Ni(001) on TiO2(101) (anatase structure); r2SCAN+rVV10; interlayer distance at the interface: 1.52 Å
vanadium(110)/hafnium oxide (100) (polar orthorhombic hafnia type) stack; r2SCAN+rVV10; interlayer distance at the interface: 1.32 Å
gold(111)/FeB-type titanium monoboride (101) stack; r2SCAN+rVV10; interlayer distance at the interface: 1.87 Å
lead(001)/titanium dioxide (100) (rutile type) stack; r2SCAN+rVV10; interlayer distance at the interface: 2.71 Å
copper(111)/hafnium oxide (001) (tetragonal zirconia type) stack; r2SCAN+rVV10; interlayer distance at the interface: 2.06 Å
zinc(0001)/alumina(100) (β-gallia type) stack; r2SCAN+rVV10; interlayer distance at the interface: 3.10 Å
AgMg(110)/MnP-type platinum silicide (111) stack; r2SCAN+rVV10; interlayer distance at the interface: 1.77 Å
gallium(010)/bixbyite-type yttrium oxide (110) stack; r2SCAN+rVV10; interlayer distance at the interface: 1.96 Å
TiAl(101) on YOF(0001) (rhombohedral oxyfluoride structure); r2SCAN+rVV10; interlayer distance at the interface: 1.53 Å
magnesium(0001)/Sr-terminated orthorhombic perovskite-type strontium hafnate (010) stack; r2SCAN+rVV10; interlayer distance at the interface: 2.66 Å
vanadium(110)/BaO-terminated cubic perovskite-type barium titanate (001) stack; r2SCAN+rVV10 (remark: the interface didn't stay intact); interlayer distance at the interface: 2.31 Å
Al(111) on IrSi(011) (MnP structure); r2SCAN+rVV10; interlayer distance at the interface: 1.83 Å
strontium(001)/litharge-type tin monoxide (001) stack; r2SCAN+rVV10; interlayer distance at the interface: 2.98 Å
gold(111)/anti-rutile-type dititanium nitride (111) stack; r2SCAN+rVV10; interlayer distance at the interface: 2.31 Å
titanium nitride (001)/olivine-type beryllium aluminate (100) stack; r2SCAN+rVV10; interlayer distance at the interface: 2.06 Å
scandium trialuminide (111)/tantalum nitride (001) (rock salt type) stack; r2SCAN+rVV10; interlayer distance at the interface: 2.07 Å